Simulation summary

Compound & Symmetry & Functional & Result \\
\hline
Fe-Ni-Ir compound Fe5NiIr4 & P4/mmm, no. 123 & r²SCAN & electric field gradient Vzz at Ni 1.13 ×10²¹ V/m²; nickel electric field gradient (EFG) asymmetry parameter 0.01; Ni quadrupolar coupling constant CQ (absolute value) 4.41 MHz; highest Ni NQR frequency 2.20 MHz \\
Nb-Ni-Pd compound NbNiPd & Pmmn, no. 59 & r²SCAN & electric field gradient Vzz at Nb -4.00 ×10²¹ V/m²; niobium electric field gradient (EFG) asymmetry parameter 0.73; Nb quadrupolar coupling constant CQ (absolute value) 31.0 MHz; highest Nb NQR frequency 4.93 MHz; electric field gradient Vzz at Ni 2.30 ×10²¹ V/m²; nickel electric field gradient (EFG) asymmetry parameter 0.63 \\
Ag-Au-Ga compound Ag4AuGa3 & I4/mmm, no. 139 & r²SCAN & electric field gradient Vzz at Ag 1.40 ×10²¹ V/m²; silver electric field gradient (EFG) asymmetry parameter 0.88 \\
CeSbTe & P4/nmm, no. 129 & r²SCAN+rVV10 & electric field gradient Vzz at Sb -42.9 ×10²¹ V/m²; antimony electric field gradient (EFG) asymmetry parameter 0.00; Sb quadrupolar coupling constant CQ (absolute value) 563 MHz; highest Sb NQR frequency 169 MHz; electric field gradient Vzz at Te -3.31 ×10²¹ V/m²; tellurium electric field gradient (EFG) asymmetry parameter 0.02 \\